[r2SCAN meta-GGA] triclinic Ag6Ba2S5 (P-1): total spin moment = 0.00 μB per formula unit
[optB88-vdW] orthorhombic Co2V (Immm) (remark: another spin order may be lower): total spin moment = 1.05 μB per formula unit
[SCAN] hexagonal Al3PtTi2 (P63/mmc) (remark: another spin order may be lower): total spin moment = 2.30 μB per formula unit
[r2SCAN meta-GGA] cubic WZnRa2O6 (Fm-3m): total spin moment = 0.00 μB per formula unit
[GGA-PBEsol] Ca2FeTaO6 (P4/mmm) (remark: another spin order may be lower): total spin moment = 3.74 μB per formula unit
[r2SCAN meta-GGA] MnFe2Pd3 (P2/m) (remark: another spin order may be lower): total spin moment = 11.39 μB per formula unit
[r²SCAN+rVV10] tetragonal Ce2SrSe4 (I-42d): total spin moment = 0.00 μB per formula unit
[r²SCAN+rVV10] monoclinic Ru2TiO7 (C2/c): total spin moment = 0.00 μB per formula unit
[rVV10] orthorhombic CoTeMoO6 (P21212) (remark: not the ground state): total spin moment = 3.00 μB per formula unit
[DFT-LDA] cubic AlRu3 (Fm-3m): total spin moment = 0.00 μB per formula unit
[HSE06 hybrid DFT] orthorhombic Zn2PBr (Pna21): total spin moment = 0.00 μB per formula unit
[GGA-PBEsol] tetragonal PdMn4Sc5 (P4/mmm) (remark: another spin order may be lower): total spin moment = 6.81 μB per formula unit
[r²SCAN+U] orthorhombic Nb2CuO6 (remark: the magnetic order is undecided): total spin moment = 1.00 μB per formula unit
[r²SCAN+U] CuZn2WO6 (P21/c): total spin moment = 0.00 μB per formula unit
[r2SCAN meta-GGA] tetragonal LuPO4 (P4/nbm): total spin moment = 0.00 μB per formula unit
[r2SCAN meta-GGA] Mn3Ru (Immm): total spin moment = 0.00 μB per formula unit
[r2SCAN meta-GGA] BeGa3AsTe4 (P1): total spin moment = 0.00 μB per formula unit
[r²SCAN+rVV10] hexagonal BiBaLi (P63/mmc): total spin moment = 0.00 μB per formula unit
[r2SCAN meta-GGA] monoclinic IrLiNa2O4 (P2/m): total spin moment = 0.00 μB per formula unit
[r²SCAN+U] monoclinic NpRb2O2Br4 (C2/m): total spin moment = 0.00 μB per formula unit
[r2SCAN meta-GGA] monoclinic NiNa3P2O8 (C2/c) (remark: another spin order may be lower): total spin moment = 1.01 μB per formula unit
[GGA-PBE] FeRu3Ir4 (Cmmm): total spin moment = 0.00 μB per formula unit
[r²SCAN+rVV10] rhombohedral Nb3NiF18 (R-3) (remark: the magnetic order is undecided): total spin moment = 3.00 μB per formula unit
[r2SCAN meta-GGA] LiAgIn2Te4 (P2221): total spin moment = 0.00 μB per formula unit